Simulation summary

[r²SCAN] SrGaTaO5 in C2/c: highest polar longitudinal frequency = 800 cm-1
[PBEsol] RbLiZnSe2 in I-4m2: mean electronic relative permittivity = 5.266, long-wavelength refractive index (mean over directions) = 2.295, birefringence (extraordinary less ordinary index) = -0.182
[r²SCAN] La3ONSe2 in C2/m, calculated at 600 K: frequency below which heat is carried in 100 nm grains (50%) = 58 cm-1, frequency below which heat is carried in 100 nm grains (90%) = 179 cm-1
[r2SCAN+rVV10] C14H12CdN4O5S2 in C2/c: hole density of states mass = 14 m_e, effective density of valence states at 300 K = 1.3e+21 per cm³, distance to the next valence band = 0.00 eV
[PBEsol] ScGaCO in R-3m, on the lattice of ScAlCO: lowest optical phonon at the zone centre (negative if imaginary) = 100.2 cm⁻¹
[r²SCAN] WFe4Ni15 in P4/mmm: formation energy = -0.09 eV/atom
[r2SCAN+D3(BJ)] CsCl-type IrAl, Sc-for-Ir substitution (Sc_Ir), 1 out of 16: density of states within about 0.4 eV of the Fermi level = 0.383 states/eV per atom
[HSE06] CaCu3Sn4O12 in Im-3: electronic permittivity = 4.24, refractive index = 2.06, birefringence = 0.000, reflectance below the gap = 0.120, electronic polarisability = 27.9 Å³ per formula unit
[r²SCAN] germanium replacing silicon at the interface between ZrSi(001) and Si(111), 1.95×10¹⁴/cm² (remark: the contact is strongly strained; an idealized interface; this method failed its lab check): energy relative to the main interface site (in place of Si, in the interior of Si) = 0.13 eV, energy relative to the main interface site (in place of Si, in the sixth atomic layer of Si) = 0.13 eV, energy relative to the main interface site (in place of Si, in the third atomic layer of Si) = 0.13 eV, energy relative to the main interface site (in place of Si, in the first atomic layer of Si) = 0.00 eV, energy relative to the main interface site (in place of Si, in the first atomic layer of ZrSi) = 0.09 eV, energy relative to the main interface site (in place of Si, in the interior of ZrSi) = 0.38 eV
[r2SCAN+U] MgMnF6 in P-31c: net magnetic moment = 0.00 μB/atom
[r2SCAN+rVV10] RbLiSiAs2 in C2/m: electron mass (along b) = 0.090 m_e, electron mass (at 11° from c) = 0.45 m_e, electron mass (at 11° from the normal to the bc plane) = 0.94 m_e
[LAK] InGa2NSb2 in Cm (remark: doubtful: it includes the strain energy of another functional's geometry): formation energy = -0.03 eV/atom
[r²SCAN] Nb5Zn in P4/mmm: absorption of a small sphere in water (400 to 700 nm) = 13 μm²/μm³, absorption of a small sphere in water (700 to 1350 nm) = 3.4 μm²/μm³
[r²SCAN] ZrTi2Fe3 in P4/mmm: states at the Fermi level per eV per atom of its element (Zr 4d) = 0.41, states at the Fermi level per eV per atom of its element (Ti 3d) = 0.48, states at the Fermi level per eV per atom of its element (Fe 3d) = 0.80
[PBEsol] wolframite-type GaTaO4, -2.4% (001) biaxial strain (remark: without LO-TO splitting): highest zone-center phonon frequency = 853 cm-1
[r²SCAN] Ti2ON2 in P1, (010) surface: surface energy = 1.41 J/m2